{"formula": "Mg2Zr", "sg": "C2/m", "xc": "r2SCAN", "unscreened Drude ħω_p [eV]": 3.36, "lowest principal unscreened plasma frequency [eV]": 3.26, "ħω of the lowest plasmon [eV]": 13.04, "plasmonic quality factor −ε1/ε2 at 633 nm": 0.15, "αs (opaque sample) [%]": 38, "visible light transmittance of a 10 nm film [%]": 18}
{"formula": "a-O0.6364La0.1818Si0.1818", "case": "K_i center, mean across sites", "xc": "HSE06", "remark": "this method failed its lab check; a learned potential made the glass; the carrier often lies away from the defect", "transition level ε(+/0) measured from the VBM [eV]": 4.95, "donor ionization energy (+/0) [eV]": 0.88}
{"formula": "Sc3CSbN", "sg": "P-3m1", "xc": "r2SCAN", "K0 [GPa]": 116}
{"formula": "Cs2P2S6", "sg": "Immm", "case": "T/K = 300", "xc": "r2SCAN+rVV10", "median phonon group velocity (heat-carrying modes, κ_max direction) [km/s]": 1.6, "median relaxation time of heat-carrying phonons along the highest-κ direction [ps]": 4.1}
{"formula": "monoclinic tantalum trisulphide", "sg": "P2_1/m", "xc": "r2SCAN+rVV10", "calculated E_gap [eV]": 0.00, "observed": "band gap = 0.16 eV (monoclinic, Peierls gap 2Δ of the charge-density-wave state)"}
{"formula": "La6Mg23P", "sg": "Fm-3m", "xc": "r2SCAN", "averaged La self-IFC [N/m]": 67, "averaged Mg self-IFC [N/m]": 53, "averaged P self-IFC [N/m]": 97}
{"formula": "Li2CuP", "sg": "P63/mmc", "xc": "r2SCAN", "absorption cross section per unit volume of a small sphere in water from 400 to 700 nm [μm²/μm³]": 5.0, "absorption cross section per unit volume of a small sphere in water from 700 to 1350 nm [μm²/μm³]": 0.95}
{"formula": "Sc8Ge3Te4Se", "sg": "R-3m", "xc": "r2SCAN", "imaginary dielectric function ε2 (interband only) at 0.5 eV": 2.8, "imaginary dielectric function ε2 (interband only) at 0.75 eV": 2.8, "imaginary dielectric function ε2 (interband only) at 1 eV": 7.0, "imaginary dielectric function ε2 (interband only) at 1.25 eV": 11, "imaginary dielectric function ε2 (interband only) at 1.5 eV": 13, "imaginary dielectric function ε2 (interband only) at 2 eV": 13}
{"formula": "CsKUBr6", "sg": "F-43m", "xc": "PBEsol+SOC", "net magnetic moment μ [μB per atom]": 0.18}
{"formula": "DyCuPb", "sg": "P63mc", "xc": "HSE06", "ratio of a-axis electrical conductivity to relaxation time at 300 K without doping [×10¹⁸ per Ω m s]": 130, "ratio of a-axis electrical conductivity to relaxation time at 600 K without doping [×10¹⁸ per Ω m s]": 130, "ratio of a-axis electrical conductivity to relaxation time at 900 K without doping [×10¹⁸ per Ω m s]": 130, "intrinsic σ/τ along c at 300 K [×10¹⁸ per Ω m s]": 47, "intrinsic σ/τ along c at 600 K [×10¹⁸ per Ω m s]": 48, "intrinsic σ/τ along c at 900 K [×10¹⁸ per Ω m s]": 49}
{"formula": "Tl2SrUF8", "sg": "Pmmm", "xc": "r2SCAN+U shifted to the HSE06 gap", "direct absorption onset at α = 1 μm⁻¹ [eV]": 4.86, "calculated absorption onset energy minus bandgap [eV]": 1.33, "direct absorption onset at α = 10 μm⁻¹ [eV]": 6.11, "direct-transition absorption coefficient α(589 nm) [per μm]": 0.00, "ideal solar cell efficiency for a 0.5 μm thick absorber with direct absorption only [%]": 0.0}
{"formula": "Fr2NaAlF6", "sg": "Fm-3m", "xc": "PBEsol", "Poisson's ratio (Hill)": 0.350}
{"formula": "Fm-3m Cu(100) on P63/mmc Ru2B3(10-11)", "xc": "r2SCAN+rVV10", "separation work [J/m²]": 3.84, "shortest interatomic distance across the interface [Å]": 2.01, "junction contact potential [eV]": -0.826}
{"formula": "PdPtZn6", "sg": "P4/mmm", "xc": "r2SCAN", "optical dielectric constant (real part, 633 nm)": -12, "imaginary part of the dielectric constant at a wavelength of 633 nm": 8.0}
{"formula": "CoAl4B2O10", "sg": "P2_1/c", "xc": "r2SCAN+U", "opposite-spin valence band edge below the VBM [eV]": 0.27, "spin splitting between the conduction band edges [eV]": 2.40}
{"formula": "SrMg2RhGa", "sg": "P4/mmm", "xc": "r2SCAN", "mean imaginary part of the interband dielectric function from 800 to 2500 nm": 9.4}
{"formula": "chalcopyrite magnesium germanium diarsenide", "xc": "r2SCAN", "r2SCAN-calculated ε_inf": 10.02}
{"formula": "Mg2InVN4", "sg": "Pmn2_1", "xc": "r2SCAN", "remark": "signs depend on the cell's orientation", "d33 coefficient for second-harmonic generation [pm/V]": -13.0, "d31 coefficient for second-harmonic generation [pm/V]": 9.57, "d32 coefficient for second-harmonic generation [pm/V]": 7.73}
{"formula": "Zr3Ru4In", "sg": "R-3m", "xc": "r2SCAN", "DOS(EF) [per eV per atom]": 0.45}
{"formula": "a-Ti0.45Zn0.31Ba0.15Ta0.09O1.585", "xc": "r2SCAN+rVV10", "remark": "a learned potential made the glass", "optical relative permittivity ε_opt": 4.41, "relative permittivity εr (static)": 20.8}
{"formula": "P-6m2 NbN(10-12) on Fm-3m CsF(100)", "xc": "r2SCAN+rVV10", "shortest interatomic distance across the interface [Å]": 2.26, "interface dipole [eV]": 2.69}
{"formula": "Fr2MnCl6", "sg": "Fm-3m", "xc": "r2SCAN+U+rVV10", "Cl NQR frequency ν_NQR (highest line) [MHz]": 19.7}
{"formula": "Mo2SSeTe2", "sg": "P3m1", "xc": "BEEF-vdW", "calculated smallest direct gap [eV]": 0.900}
{"formula": "K3YAc2O6", "sg": "C2/m", "xc": "HSE06", "calculated E_gap [eV]": 4.76}
{"formula": "NiP3O9", "sg": "P212121", "xc": "r2SCAN+U", "Vzz at the Ni nucleus [×10²¹ V/m²]": -5.79, "ηQ(Ni)": 0.07, "magnitude of CQ(Ni) [MHz]": 22.7, "Ni NQR frequency ν_NQR (highest line) [MHz]": 11.4}
{"formula": "BaBe8As2P4", "sg": "Immm", "xc": "r2SCAN+rVV10", "remark": "without scattering by electrons", "a-axis lattice thermal conductivity at 300 K (r2SCAN, phonon BTE) [W/m-K]": 16.23, "lattice thermal conductivity along the b axis at 300 K (BTE, r2SCAN) [W/m-K]": 12.59, "c-axis lattice thermal conductivity at 300 K from the Boltzmann transport equation with r2SCAN [W/m-K]": 4.21, "mean κ_lat at 300 K with no phonon–isotope scattering (r2SCAN phonon BTE) [W/m-K]": 11.05, "phonon thermal conductivity κph in the direction where it is highest, from the Boltzmann equation with r2SCAN at 300 K [W/m-K]": 16.23}
{"formula": "TiV2C3", "sg": "C2/m", "xc": "r2SCAN", "intraband plasma energy at the r2SCAN level [eV]": 4.55, "300 K resistivity of 8-nm-wide square nanowires calculated with the r²SCAN functional [μΩ·cm]": 45.4, "electrical resistivity due to phonon scattering at 77 K, calculated with Ziman's formula and the r2SCAN functional [μΩ·cm]": 3.28, "Drude relaxation time at 300 K [fs]": 6.08, "temperature coefficient of resistivity (TCR) due to electron-phonon scattering at 300 K, calculated with r2SCAN [% per K]": 0.443, "resistivity anisotropy ρ_max/ρ_min (r2SCAN)": 1.34}
{"formula": "CsLi3Ta2Nb2S12", "sg": "C2/m", "xc": "MACE-MPA-0 (machine-learned potential)", "E_f [eV per atom]": -0.86}
{"formula": "Ba2Mo3O10", "sg": "C2/m", "xc": "r2SCAN+U", "avg. Bader charge (Ba) [e]": 1.67, "avg. Bader charge (Mo) [e]": 2.71, "avg. Bader charge (O) [e]": -1.15}
{"formula": "monolayer MoS2 on 1T-TaSe2", "xc": "r2SCAN+rVV10", "unrelaxed work of adhesion [J/m²]": 0.300, "height of the monolayer above the substrate surface [Å]": 3.34, "WF of the contact [eV]": 4.83}
{"formula": "ZnTe", "sg": "F-43m", "case": "P on Te's site next to a vacancy of Te", "xc": "HSE06", "remark": "P_Te–v_Te can rearrange into a lower defect; shallow levels aren't counted", "max. stable charge state [e]": 1}
{"formula": "MgHfCo2", "sg": "Fm-3m", "xc": "r2SCAN", "CIE 1976 lightness": 76, "CIELAB red-green coordinate a*": 1, "CIELAB b*": 0.00, "C* (CIELAB color)": 1}